Calculated properties

* RbAgTl2BrCl3 (Pm): r2SCAN meta-GGA average nearest-neighbor distance at the 6-coordinate Ag site 2.974 Å